Computed values

Calculations on Hf6Ni8Be15 (space group Fm-3m) with DFT-r2SCAN yield a net spin moment of 0.00 μB per atom. With HSEsol, we obtain for Rb₂WO₄ (space group #12) a net spin moment of 0.00 μB per atom. With r2SCAN+U, we obtain for Lu₂Mn₆O₉ (space group #36) a net spin moment of 0.00 μB per atom. Calculations on Cs₂PbHgF₆ (space group #225) with r2SCANh yield a net spin moment of 0.00 μB per atom. With DFT-r2SCAN, we obtain for Ca₃Y₂Ni₇ (space group #164) a net spin moment of 0.00 μB per atom. With DFT-r2SCAN, we obtain for LiGdSn (space group P-62m) a net spin moment of 0.00 μB per atom. With DFT-r2SCAN, we obtain for ordered LiI₀.₅Br₀.₅ (space group #122) a net spin moment of 0.00 μB per atom. Calculations on Sc₃GaS₆ (space group #36) with DFT-PBEsol yield a net spin moment of 0.00 μB per atom. With DFT-r2SCAN, we obtain for Pd₃Bi (space group #194) a net spin moment of 0.00 μB per atom. Calculations on MgAlSe₂Br (space group #156) with r2SCAN+rVV10 yield a net spin moment of 0.00 μB per atom. Calculations on NaLaO(OH)₂ (space group #2) with DFT-HSE06 yield a net spin moment of 0.00 μB per atom. With DFT-r2SCAN, we obtain for melilite-type Sr₂MgSi₂O₇ a net spin moment of 0.00 μB per atom. With DFT-r2SCAN, we obtain for CaMgCd₄ (space group #191) a net spin moment of 0.00 μB per atom. With DFT-r2SCAN, we obtain for CaIr2P2 (space group P3221) a net spin moment of 0.00 μB per atom. Calculations on AgBiF₅ (space group #15) with r2SCAN+D4 yield a net spin moment of 0.00 μB per atom. With r2SCAN+rVV10, we obtain for Rb₂Ge₂O₃ (space group #199) a net spin moment of 0.00 μB per atom.